Simulation summary

beta-Ga2O3, Fe at the Ga position next to Li at an interstitial site by PBE0 -> (+1/+2) thermodynamic transition level above the valence band edge 0.69 eV, (0/+1) thermodynamic transition level above the valence band edge 3.49 eV
C10Cl8 (P2_1/c, no. 14), Cl vacancy defect, on the 4e position, fractional coordinates 0.25, 0.57, 0.26 by r2SCAN+rVV10 with HSE06 band edges -> acceptor ionization energy (−1/0) 2.23 eV, (−1/0) thermodynamic transition level below the conduction band edge 0.69 eV